First-principles data

RuNi₂Sc₈ (C2/m, monoclinic), (511̄) surface plane, treated as non-magnetic by DFT (r2SCAN) => surface energy σ 1.52 J/m2
Ca₂BiO₆As (Cmc2₁, orthorhombic), (110) surface plane by DFT (r2SCAN) => surface energy σ 0.68 J/m2
CrCa₂O₄ (Pbam, orthorhombic), (101) surface plane by DFT (r2SCAN) => surface energy σ 0.65 J/m2
Al₂Cu₃Ba (Cmmm, orthorhombic), (131) surface plane by DFT (r2SCAN) (remark: perhaps lowered by a distortion) => surface energy σ 0.82 J/m2
TiYGe (P4/nmm, tetragonal), (001) surface plane, Y termination above Ge by DFT (r2SCAN) => surface energy σ 0.81 J/m2
Cs₂TeO₄ (Pnma, orthorhombic), (112) surface plane by r2SCAN+rVV10 => surface energy σ 0.36 J/m2
BeCu₆Er₆Si₅ (P31m, trigonal), (0001) surface plane by DFT (r2SCAN) => surface energy σ 1.74 J/m2
BaCa2P2 (P-3m1), (10-11) surface, 10.8 Å film by optB88-vdW (remark: doubtful: it includes the strain energy of another functional's geometry) => surface energy σ 0.60 J/m2